Computed values

Calculations on PbMgSeS in I41md, tetragonal with TASK yield a hole mass (harmonic mean over directions) of 0.269 m_e.
With DFT (LDA), we obtain for YRb3I6 in R-3, rhombohedral (remark: doubtful) a hole mass (harmonic mean over directions) of 0.842 m_e.
With BEEF-vdW, we obtain for Zn4SSe2Te in I-42m a hole mass (harmonic mean over directions) of 0.258 m_e, a shear modulus (Hill average) of 26.47 GPa, a Young's modulus (Hill average) of 68.13 GPa, an elastic constant C11 of 75.99 GPa and an elastic constant C12 of 41.87 GPa.
With DFT-PBEsol, we obtain for Pb7Se3Te4 in R-3m (+1.6% uniaxial strain along [0001], other dimensions held) a hole mass (harmonic mean over directions) of 0.110 m_e, an energy relative to the unstrained cell of 1.644 meV/atom and a uniaxial stress, positive in tension of 1.077 GPa.
Calculations on XeF2 in I4/mmm (-0.75% uniaxial strain along [001]) with rVV10 yield a hole mass (harmonic mean over directions) of 1.396 m_e, an energy relative to the unstrained cell of 0.181 meV/atom and a uniaxial stress, positive in tension of -0.378 GPa.
Calculations on Ti3SnO8 in P2 (+1.5% uniaxial strain along [100]) with GFN1-xTB (tight binding) yield a hole mass (harmonic mean over directions) of 1.241 m_e, an energy relative to the unstrained cell of 1.325 meV/atom and a uniaxial stress, positive in tension of 3.002 GPa.
With DFT (r2SCAN), we obtain for MgBi2ZrO6 in R-3 (remark: doubtful) a hole mass (harmonic mean over directions) of 1.822 m_e.
Calculations on BaSrPtO3 in C2/m with AM05 (remark: doubtful: the gap is so narrow that the bands may be inverted) yield a hole mass (harmonic mean over directions) of 1.493 m_e.
Calculations on MgBa2TeO6 in Fm-3m, cubic with DFT-PBEsol (remark: doubtful) yield a hole mass (harmonic mean over directions) of 1.190 m_e.
Calculations on Sc2Sr2O5 in C2/m, monoclinic with DFT (r2SCAN) (remark: doubtful) yield a hole mass (harmonic mean over directions) of 1.547 m_e.
With DFT-PBEsol, we obtain for In2BaTe2Se2 in C2, monoclinic (remark: doubtful) a hole mass (harmonic mean over directions) of 0.798 m_e.
With HLE16, we obtain for BaAl2SnO6 in R-3 (on the lattice of BaAl2PbO6) (remark: doubtful) a hole mass (harmonic mean over directions) of 2.952 m_e.